Computed values

CdTeF6 in R-3
functional: HSE06
calculated smallest direct gap: 5.02 eV

NaAg2RhF6 in Fm-3m
functional: HSE06
calculated smallest direct gap: 3.04 eV

KMgAlF6 in F-43m
functional: PBE
calculated smallest direct gap: 7.20 eV

Sr2LuSbO6 in P21/c
functional: HSE06
calculated smallest direct gap: 5.74 eV
calculated Eg (with SOC): 5.57 eV
mass density: 6.88 g/cm^3
decomposition energy ΔEd (compound minus competing phases): -70 meV per atom
expt.: Sr2LuSbO6 (cubic, Fm-3m): density 6.9 g/cm³